Simulation summary

Compound & Space group & Functional & Result & measured \\
\hline
Gd4GaSbS9 & No. 41 & r2SCAN0 & calculated VBM–CBM gap 4.05 eV & band gap = 2.41 eV (orthorhombic) \\
Al2WTe4 & No. 89 & r2SCAN+rVV10 & E_f -0.18 eV atom⁻¹ & - \\